With PET-OMAD-S (machine-learned potential), we obtain for Ga3SbPAs (P3m1) a unit cell volume of 141.7 Å³ and a number of formula units Z of 1.

With r²SCAN, we obtain for ReMoS2Te2 (Imm2) a unit cell volume (24 atoms) of 532.2 Å³.